* TiNb2C3 (P-3m1): r²SCAN shear modulus 211 GPa, Young's modulus 512 GPa
* Mo-Al compound MoAl (No. 129): r²SCAN shear modulus 111 GPa, Young's modulus 276 GPa, Poisson ratio 0.24, density 6.70 g/cm³, hydrostatic bulk modulus 178 GPa, universal anisotropy index 0.29
* Cu₂CdSnTe₂S₂ (No. 42): r²SCAN+rVV10 shear modulus 21 GPa, Young's modulus 57 GPa
* Mg₃Mn₅O₄(BO₃)₄ (No. 1): r²SCAN+U shear modulus 65.7 GPa, Young's modulus 169 GPa, Poisson ratio 0.29, density 3.88 g/cm³, hydrostatic bulk modulus 127 GPa, universal anisotropy index 0.82
* SmRh4B4 (P42/nmc): r²SCAN shear modulus 103 GPa, Young's modulus 271 GPa, Poisson ratio 0.31, density 9.49 g/cm³, hydrostatic bulk modulus 240 GPa, universal anisotropy index 0.42
* Ti-Ni-Al compound TiNi₉Al₂ (No. 123): r²SCAN shear modulus 104 GPa, Young's modulus 267 GPa, Poisson ratio 0.29, density 7.86 g/cm³, hydrostatic bulk modulus 207 GPa, universal anisotropy index 0.93
* CsSb2F7 (C2/c): r²SCAN shear modulus 10 GPa, Young's modulus 25 GPa
* AgTiF₆ (silver titanium fluoride) (No. 2): r²SCAN+U shear modulus 14 GPa, Young's modulus 35 GPa
* SnIrSe₄ (tin iridium selenide) (No. 12): r²SCAN+rVV10 shear modulus 20.3 GPa, Young's modulus 53.4 GPa, Poisson ratio 0.32, density 7.48 g/cm³, hydrostatic bulk modulus 43.5 GPa, universal anisotropy index 4.8
* La-Cu-Ga compound La₄CuGa₁₂ (No. 229): r²SCAN shear modulus 43.4 GPa, Young's modulus 108 GPa, Poisson ratio 0.25, density 6.84 g/cm³, hydrostatic bulk modulus 71.2 GPa, universal anisotropy index 0.31
* TlPuTe₂ (thallium plutonium telluride) (No. 166): r²SCAN+rVV10 shear modulus 16.3 GPa, Young's modulus 42.0 GPa, Poisson ratio 0.29, density 8.21 g/cm³, hydrostatic bulk modulus 33.4 GPa, universal anisotropy index 2.7
* CdAs4 (P21/c): r²SCAN+rVV10 shear modulus 22 GPa, Young's modulus 58 GPa
* ZrTi3Cu2 (P4mm): r²SCAN shear modulus 55.9 GPa, Young's modulus 146 GPa, Poisson ratio 0.31, density 6.19 g/cm³, hydrostatic bulk modulus 128 GPa, universal anisotropy index 0.55
* PbLa₃I₃ (lead lanthanum iodide) (No. 214): r²SCAN+rVV10 shear modulus 15.9 GPa, Young's modulus 40.9 GPa, Poisson ratio 0.28, density 6.16 g/cm³, hydrostatic bulk modulus 31.2 GPa, universal anisotropy index 3.3
* ScCrTeO₆ (No. 163): r²SCAN shear modulus 96 GPa, Young's modulus 245 GPa
* SrCa₃S₄ (strontium calcium sulfide) (No. 123): r²SCAN shear modulus 40.4 GPa, Young's modulus 98.5 GPa, Poisson ratio 0.22, density 2.87 g/cm³, hydrostatic bulk modulus 58.4 GPa, universal anisotropy index 0.29